Al16 Ir7 Sc6 [Fm$\bar{3}$m, cubic] / r2SCAN meta-GGA / net spin moment μ$_{S}$ from a spin-orbit calculation 0.77 μB per formula unit
O24 P6 Sb3 W1 [R3, rhombohedral] / r²SCAN+U / net spin moment μ$_{S}$ from a spin-orbit calculation 1.00 μB per formula unit
Ba6PdSb2 [P-62m] / r²SCAN+rVV10 / net spin moment μ$_{S}$ from a spin-orbit calculation 0.44 μB per formula unit
Bi3 Ca2 Sr3 [P6$_{3}$/mcm, hexagonal] / r²SCAN+rVV10 / net spin moment μ$_{S}$ from a spin-orbit calculation 0.96 μB per formula unit
Au1 Ni6 Sc12 [Im$\bar{3}$, cubic] / r2SCAN meta-GGA / net spin moment μ$_{S}$ from a spin-orbit calculation 2.81 μB per formula unit
In4 S8 Sb1 [Cm, monoclinic] / r²SCAN+rVV10 / net spin moment μ$_{S}$ from a spin-orbit calculation 0.97 μB per formula unit
Cr1 Ni14 Ta1 [P4/mmm, tetragonal] / r2SCAN meta-GGA / net spin moment μ$_{S}$ from a spin-orbit calculation 5.88 μB per formula unit
Sc2 Sn1 [Pnma, orthorhombic] / r2SCAN meta-GGA / net spin moment μ$_{S}$ from a spin-orbit calculation 0.08 μB per formula unit
Ba2 Ir1 Sr6 [Fm$\bar{3}$m, cubic] / r2SCAN meta-GGA / net spin moment μ$_{S}$ from a spin-orbit calculation 0.59 μB per formula unit
In2 Ni3 Te2 [R$\bar{3}$m, rhombohedral] / r2SCAN meta-GGA / net spin moment μ$_{S}$ from a spin-orbit calculation 0.35 μB per formula unit
Au4 In9 Y11 [Cmmm, orthorhombic] / r2SCAN meta-GGA / net spin moment μ$_{S}$ from a spin-orbit calculation 0.53 μB per formula unit
Au1 N3 Sc4 [P6$_{3}$/mmc, hexagonal] / r2SCAN meta-GGA / net spin moment μ$_{S}$ from a spin-orbit calculation 0.57 μB per formula unit